Computed values

Task: estimate the r²SCAN result for SrCaMo2O8 (space group I-4m2).
Answer: phonon contribution to the entropy (T = 50 K) 28 J/(mol K), phonon contribution to the entropy (T = 100 K) 89 J/(mol K), phonon contribution to the entropy (T = 200 K) 200 J/(mol K), phonon contribution to the entropy (T = 298 K) 286 J/(mol K), phonon contribution to the entropy (T = 600 K) 462 J/(mol K) and phonon contribution to the entropy (T = 1000 K) 607 J/(mol K)

Task: estimate the r²SCAN result for Y3Mg2 (space group P4/mmm, no. 123).
Answer: energy above the ground-state hull 8 meV per atom, energy of cohesion 3.24 eV atom⁻¹, density of states at the Fermi level 0.96 per eV per atom, unrenormalised electronic heat capacity coefficient 11.25 mJ/(mol K²) and mass density 3.61 g/cm3

Task: estimate the r2SCAN+rVV10 result for a-Si0.5Se0.5 (remark: a learned potential made the glass).
Answer: vibrational contribution to the entropy at 300 K 3.67 k_B per atom and zero point energy EZP 44.3 meV per atom

Task: estimate the r²SCAN result for SrCu2Ga (space group R-3m, no. 166).
Answer: energy above the ground-state hull 0.0 meV per atom, energy of cohesion 3.38 eV atom⁻¹, density of states at the Fermi level 0.45 per eV per atom, unrenormalised electronic heat capacity coefficient 4.28 mJ/(mol K²) and mass density 5.70 g/cm3

Q: What does r²SCAN give for Ca2InRuO6 (space group P2_1/c, no. 14)?
A: The constant-volume heat capacity (Cv, 50 K) is 26 J/(mol K), the constant-volume heat capacity (Cv, 100 K) is 81 J/(mol K), the constant-volume heat capacity (Cv, 200 K) is 160 J/(mol K), the constant-volume heat capacity (Cv, 298 K) is 198 J/(mol K), the constant-volume heat capacity (Cv, 600 K) is 234 J/(mol K) and the constant-volume heat capacity (Cv, 1000 K) is 244 J/(mol K).

Q: What does r2SCAN+rVV10, quasi-harmonic to first order, at constant pressure, with the electrons' part, if any give for GdSI (space group Pmmn)?
A: The heat capacity at constant pressure at 300 K (r2SCAN) is 72.6 J/(mol K).

Q: What does r²SCAN give for Pd2SbTe (space group P-6m2)?
A: The energy above the ground-state hull is 7 meV per atom, the energy of cohesion is 3.65 eV atom⁻¹, the density of states at the Fermi level is 0.49 per eV per atom, the unrenormalised electronic heat capacity coefficient is 4.56 mJ/(mol K²), the mass density is 9.03 g/cm3 and the formation energy with SOC is -0.390 eV atom⁻¹.

Q: What does r2SCAN+rVV10 give for a-Al0.61Mg0.23Ca0.16OxNy (N/(N+O) = 0.47) (remark: a learned potential made the glass)?
A: The vibrational contribution to the entropy at 300 K is 1.76 k_B per atom and the zero point energy EZP is 83.5 meV per atom.

Q: What does r²SCAN give for Ti10Sb7 (space group P-31m, no. 162)?
A: The energy above the ground-state hull is 0.0 meV per atom, the energy of cohesion is 4.37 eV atom⁻¹, the density of states at the Fermi level is 0.70 per eV per atom, the unrenormalised electronic heat capacity coefficient is 28.2 mJ/(mol K²), the mass density is 6.88 g/cm3 and the formation energy with SOC is -0.565 eV atom⁻¹.

Q: What does r²SCAN give for AgAu2Zn4 (space group P2_1/m, no. 11)?
A: The energy above the ground-state hull is 72 meV per atom, the energy of cohesion is 2.33 eV atom⁻¹, the density of states at the Fermi level is 0.22 per eV per atom, the unrenormalised electronic heat capacity coefficient is 3.57 mJ/(mol K²), the mass density is 11.4 g/cm3 and the formation energy with SOC is -0.109 eV atom⁻¹.

Task: estimate the PBEsol+DMFT result for a (010) slab of Sc6IrCo5 (space group Cmmm, no. 65) (slab thickness = 6.6 Å).
Answer: γ 56.05 mJ/(mol K²)

Q: What does r2SCAN+U give for Ag3NiCl6 (space group R-3, no. 148)?
A: The energy above the ground-state hull is 57 meV per atom, the density of states at the Fermi level is 0.38 per eV per atom, the unrenormalised electronic heat capacity coefficient is 9.0 mJ/(mol K²) and the mass density is 4.44 g/cm3.

Q: What does r²SCAN give for B35Fe56Ga9 amorphous alloy (remark: a learned potential made the glass)?
A: The vibrational contribution to the entropy at 300 K is 2.69 k_B per atom and the zero point energy EZP is 58.4 meV per atom.

Task: estimate the PBEsol+DMFT result for YTi2Al4 (space group I4/mmm).
Answer: γ 20.475 mJ/(mol K²)

Q: What does r²SCAN give for Cu8Zn (space group I4/mmm)?
A: The energy above the ground-state hull is 0.0 meV per atom, the energy of cohesion is 3.66 eV atom⁻¹, the density of states at the Fermi level is 0.28 per eV per atom, the unrenormalised electronic heat capacity coefficient is 5.85 mJ/(mol K²) and the mass density is 9.09 g/cm3.

Task: estimate the PET-MAD, harmonic, at constant volume, on a structure that the potential relaxed and DFT didn't result for Sr2Mg3S5 (space group C2/m, no. 12).
Answer: constant-volume heat capacity CV at 298 K (MLIP, harmonic approximation) 228 J/(mol K)

Task: estimate the r2SCAN+rVV10 result for CaSnS2 (space group P2_1/m, no. 11).
Answer: phonon contribution to the entropy (T = 50 K) 16.4 J/(mol K), phonon contribution to the entropy (T = 100 K) 47.6 J/(mol K), phonon contribution to the entropy (T = 200 K) 100.8 J/(mol K), phonon contribution to the entropy (T = 298 K) 136.8 J/(mol K), phonon contribution to the entropy (T = 600 K) 204.4 J/(mol K) and phonon contribution to the entropy (T = 1000 K) 254.8 J/(mol K)

Task: estimate the r²SCAN result for Mn5ON4 (space group Immm).
Answer: energy above the ground-state hull 25 meV per atom, energy of cohesion 4.64 eV atom⁻¹, density of states at the Fermi level 0.32 per eV per atom, unrenormalised electronic heat capacity coefficient 7.5 mJ/(mol K²) and mass density 6.07 g/cm3

Q: What does r²SCAN give for YNi4ZnGa2 (space group R-3m, no. 166)?
A: The energy above the ground-state hull is 92 meV per atom, the energy of cohesion is 4.13 eV atom⁻¹, the density of states at the Fermi level is 0.55 per eV per atom, the unrenormalised electronic heat capacity coefficient is 10.40 mJ/(mol K²) and the mass density is 7.74 g/cm3.

Task: estimate the r²SCAN result for Sr2AgZn4Al3 (space group P-4m2, no. 115).
Answer: energy above the ground-state hull 58 meV per atom, energy of cohesion 2.57 eV atom⁻¹, density of states at the Fermi level 0.44 per eV per atom, unrenormalised electronic heat capacity coefficient 10.4 mJ/(mol K²) and mass density 4.94 g/cm3

Q: What does r²SCAN give for Sr4NiAu (space group C2/c)?
A: The energy above the ground-state hull is 113 meV per atom, the energy of cohesion is 2.74 eV atom⁻¹, the density of states at the Fermi level is 0.62 per eV per atom, the unrenormalised electronic heat capacity coefficient is 8.76 mJ/(mol K²), the mass density is 4.76 g/cm3 and the formation energy with SOC is -0.201 eV atom⁻¹.

Q: What does r²SCAN give for SrNiRhSi2 (space group I-4m2)?
A: The energy above the ground-state hull is 58 meV per atom, the energy of cohesion is 4.97 eV atom⁻¹, the density of states at the Fermi level is 0.65 per eV per atom, the unrenormalised electronic heat capacity coefficient is 7.70 mJ/(mol K²) and the mass density is 5.86 g/cm3.

Q: What does PBEsol+DMFT give for Nb3Ge (space group Cmcm)?
A: The γ is 7.388 mJ/(mol K²).
Measurements on Nb3Ge (A15, Pm-3n) find a Sommerfeld coefficient of 30 mJ/(mol K²).

Task: estimate the r²SCAN result for PtRh3 (space group Cmmm, no. 65).
Answer: lowest Γ-point phonon frequency excluding acoustic modes (imaginary reported as negative) 119.9 cm-1, direction-averaged CLTE at 300 K 8.501 ppm/°C, Grüneisen γ(300 K) 2.463, Cp(300 K) 100.80 J/(mol K) and standard entropy at 298.15 K 137.16 J/(mol K)

Task: estimate the PBEsol+DMFT result for Mo2Ge3 (space group I4/mmm, no. 139).
Answer: γ 7.505 mJ/(mol K²)

Task: estimate the r²SCAN result for ZrPtAg (space group I4mm).
Answer: energy above the ground-state hull 109 meV per atom, energy of cohesion 5.44 eV atom⁻¹, density of states at the Fermi level 0.36 per eV per atom, unrenormalised electronic heat capacity coefficient 2.55 mJ/(mol K²), mass density 12.06 g/cm3 and formation energy with SOC -0.679 eV atom⁻¹

Q: What does r2SCAN+rVV10 give for argentic nitrate (Ag(NO3)2) (space group P2_1/c, no. 14)?
A: The phonon contribution to the entropy (T = 50 K) is 24.3 J/(mol K), the phonon contribution to the entropy (T = 100 K) is 66.6 J/(mol K), the phonon contribution to the entropy (T = 200 K) is 135.0 J/(mol K), the phonon contribution to the entropy (T = 298 K) is 186.3 J/(mol K), the phonon contribution to the entropy (T = 600 K) is 300.6 J/(mol K) and the phonon contribution to the entropy (T = 1000 K) is 401.4 J/(mol K).

Q: What does r²SCAN give for CdZn4Se4S (space group Imm2)?
A: The phonon contribution to the entropy (T = 50 K) is 49 J/(mol K), the phonon contribution to the entropy (T = 100 K) is 134 J/(mol K), the phonon contribution to the entropy (T = 200 K) is 270 J/(mol K), the phonon contribution to the entropy (T = 298 K) is 361 J/(mol K), the phonon contribution to the entropy (T = 600 K) is 530 J/(mol K) and the phonon contribution to the entropy (T = 1000 K) is 656 J/(mol K).

Task: estimate the r²SCAN result for CuAgZn6 (space group Pmm2, no. 25).
Answer: energy above the ground-state hull 12 meV per atom, energy of cohesion 2.00 eV atom⁻¹, density of states at the Fermi level 0.21 per eV per atom, unrenormalised electronic heat capacity coefficient 3.92 mJ/(mol K²) and mass density 8.37 g/cm3

Task: estimate the r²SCAN result for Sc4Pt5 (space group P6_3/mcm, no. 193).
Answer: energy above the ground-state hull 91 meV per atom, energy of cohesion 6.14 eV atom⁻¹, density of states at the Fermi level 0.45 per eV per atom, unrenormalised electronic heat capacity coefficient 9.63 mJ/(mol K²), mass density 12.18 g/cm3 and formation energy with SOC -1.154 eV atom⁻¹

Task: estimate the r2SCAN+rVV10 result for Ca4As2Te (space group Fd-3m).
Answer: constant-volume heat capacity (Cv, 50 K) 60.2 J/(mol K), constant-volume heat capacity (Cv, 100 K) 119.0 J/(mol K), constant-volume heat capacity (Cv, 200 K) 156.8 J/(mol K), constant-volume heat capacity (Cv, 298 K) 165.9 J/(mol K), constant-volume heat capacity (Cv, 600 K) 172.2 J/(mol K) and constant-volume heat capacity (Cv, 1000 K) 173.6 J/(mol K)

Task: estimate the r²SCAN result for aluminum arsenide (AlAs) (space group P4_2/mnm, no. 136).
Answer: lowest Γ-point phonon frequency excluding acoustic modes (imaginary reported as negative) 22.74 cm-1, direction-averaged CLTE at 300 K 4.053 ppm/°C, Grüneisen γ(300 K) 0.550, Cp(300 K) 44.14 J/(mol K) and standard entropy at 298.15 K 54.48 J/(mol K)
Experimentally, AlAs (F-43m) has a linear thermal expansion coefficient of 5.2 10⁻⁶/K (300 K), a Grüneisen parameter of 0.66 (high-temperature value, thermal expansion) and a heat capacity of 46 J/(mol K) (single crystal). Experimentally, AlAs (cubic, F-43m) has a standard entropy of 60.2 J/(mol K) (298 K).